Computed values

DFT (r2SCAN) run on Hf₄N₃ (R3m) finished: width of the hyperbolic range of photon energy = 0.00 eV, chroma C* = 8, lightness L* = 77.1, redness a* = 0.00, yellowness b* = 8, least plasma energy over polarisations = 2.08 eV
r2SCAN+rVV10 run on La₄Pt₂Bi (I-42d) finished: width of the hyperbolic range of photon energy = 0.00 eV, chroma C* = 2, lightness L* = 71.5, redness a* = 2, yellowness b* = -1, least plasma energy over polarisations = 1.99 eV
DFT (r2SCAN) run on Sc5O (C2/c) finished: width of the hyperbolic range of photon energy = 0.00 eV, chroma C* = 1, lightness L* = 75, redness a* = -1, yellowness b* = 1, least plasma energy over polarisations = 1.19 eV
r2SCAN+rVV10 run on PbSb₂ (P4/nmm) finished: width of the hyperbolic range of photon energy = 0.00 eV, chroma C* = 1, lightness L* = 95, redness a* = 0.00, yellowness b* = 1, least plasma energy over polarisations = 5.64 eV